PBEsol+DMFT predicts that a (0001)-oriented slab of Al2Ti6O (about 9 Å thick (on the ordered crystal's own axes), with Sn for the outermost Ti) has an electronic heat capacity coefficient γ of 18.279 mJ/(mol K²).